DFT results

| formula | symmetry | theory | result |
|---|---|---|---|
| BaSr$_{3}$Ag$_{2}$ intermetallic | C2/m | r²SCAN | volume of the unit cell 1016 Å³; number of formula units Z 4; volume per atom 42.35 Å³ |
| TaAg3 | P-6m2 | PBEsol | volume of the unit cell (Z = 1) 67.62 Å³ |